r2SCAN run on InZn2Ca(101) surface (#51), top layer half a plane of Zn, then Ca finished: change in distance of the outermost Zn atoms from the slab midplane on relaxation = -0.21 angstrom
r2SCAN run on MnP-type WP(100) surface (#62), top layer P, then W finished: change in distance of the outermost P atoms from the slab midplane on relaxation = -0.21 angstrom
r²SCAN+rVV10 run on vacancy-ordered double perovskite Rb2ZrCl6 (Fm-3m), (111) surface, ending in RbCl3 over Zr finished: change in distance of the outermost Cl atoms from the slab midplane on relaxation = 0.01 angstrom, change in distance of the outermost Rb atoms from the slab midplane on relaxation = -0.23 angstrom
r2SCAN run on Hf2N (Pnnm), (110) surface, ending in Hf over Hf and 2 N finished: change in distance of the outermost Hf atoms from the slab midplane on relaxation = -0.16 angstrom